DFT results

When amorphous Zn40Sn33Ga27 oxide is calculated with r2SCAN+rVV10 (remark: a learned potential made the glass), the mass density ρm is 5.969 g/cc, the Young's modulus is 108.093 GPa, the avg. CN of cations is 4.912, the average bond length is 2.000 Å and the formation energy per atom (E_form) is -1.755 eV atom⁻¹.